Calculated properties

Co2Ta5O14 (P42/mnm); DFT-r2SCAN; unit cell volume (Z = 2): 481.7 Å³
CuAu-ordered GaAlN2; DFT-r2SCAN; volume of the conventional unit cell: 43.64 Å³; number of formula units Z: 1
HfNiGe (Pnma); DFT-PBEsol; volume of the conventional unit cell (Z = 4): 178.8 Å³
YTeSe (P4/nmm); optB86b-vdW; cell volume: 156.1 Å³; number of atoms in the cell: 6
Si (silicon); DFT-PBE; cell volume V: 164.2 Å³; number of atoms in the cell: 8; volume per atom: 20.52 Å³
W2Ir9Pt (P4/mmm); DFT-r2SCAN; conventional cell volume (12 atoms): 174.0 Å³; volume per atom: 14.50 Å³
SbBr5Cl6 (P-1); r²SCAN+rVV10; unit cell volume: 358.0 Å³; number of atoms in the cell: 12; volume per atom: 29.83 Å³
LaCoNiAs2 (F222); DFT-PBEsol; conventional cell volume: 333.1 Å³; number of formula units Z: 4; volume per atom: 16.65 Å³
Y4N2STe2 (C2/m); DFT-PBEsol; unit cell volume (18 atoms): 420.3 Å³
FrInSe (Cmcm); r²SCAN+rVV10; conventional cell volume: 441.1 Å³; number of atoms in the cell: 12
face-centered cubic lead; RPBE; unit cell volume (4 atoms): 133.4 Å³
TaNb2MoW12 (Fmmm); PET-OMat-S (machine-learned potential); unit cell volume (64 atoms): 1055 Å³
Ba7SrCu24O32 (Fmmm); r²SCAN+U; unit cell volume: 3776 Å³; number of formula units Z: 4
Ir6BeGa4Si (P4mm); DFT-r2SCAN; cell volume: 159.2 Å³; number of formula units Z: 1
GeSi6C (P3m1); PET-MAD-S 1.6 (machine-learned potential); volume of the unit cell: 143.3 Å³; number of atoms in the cell: 8
ferroelectric LiNbO3 (R3c); DFT-HSE06; volume of the unit cell (hexagonal axes): 315.2 Å³; number of formula units Z: 6; volume per atom: 10.51 Å³
Pt2AlGaGe2 (P-4m2); DFT-PBEsol; volume of the unit cell: 104.7 Å³; number of atoms in the cell: 6; volume per atom: 17.44 Å³
HfAg3 (Pm-3m); SevenNet-0 (machine-learned potential); unit cell volume: 74.45 Å³; number of formula units Z: 1
Mn(TeO3)2 (P21/c); DFT-PBE; volume of the unit cell: 276.8 Å³; number of atoms in the cell: 18; volume per atom: 15.38 Å³
YB2C2 (P4/mbm); PET-OMat-S (machine-learned potential); cell volume V (10 atoms): 102.3 Å³
Na2LiGaAs2 (Cmce); MACE-MPA-0+D3(BJ) (machine-learned potential); cell volume V: 962.2 Å³; number of formula units Z: 8
BeZnSe2 (I-42d); DFT-PBE; conventional cell volume: 323.8 Å³; number of atoms in the cell: 16
NiSiAs (F-43m); MACE-MPA-0 (machine-learned potential); cell volume V: 184.9 Å³; number of atoms in the cell: 12; volume per atom: 15.41 Å³
TaNiAl (Cmcm); DFT-r2SCAN; volume of the conventional unit cell (24 atoms): 332.2 Å³; volume per atom: 13.84 Å³
Al6AsP2Sb3 (P31m); DFT-PBEsol; unit cell volume (Z = 1): 300.5 Å³
BaPd5Pb3 (Cmcm); DFT-r2SCAN; cell volume V (36 atoms): 827.3 Å³
CdZnSe2 (P-4m2); DFT-r2SCAN; cell volume: 102.6 Å³; number of atoms in the cell: 4
Y3Ti2AlO9 (P-3m1); MACE-MPA-0 (machine-learned potential); cell volume (15 atoms): 169.8 Å³
GeSi3 (P2/m); DFT-PBEsol; unit cell volume: 165.0 Å³; number of formula units Z: 2
MgGeTeO6 (P312); SevenNet-l3i5 (machine-learned potential); unit-cell volume (Z = 1): 101.9 Å³
SrSn2Sb2 (R-3m); DFT-r2SCAN; unit-cell volume (hexagonal axes, 15 atoms): 492.4 Å³
SrAg2F8 (I-4); DFT-r2SCAN; volume of the conventional unit cell (44 atoms): 630.5 Å³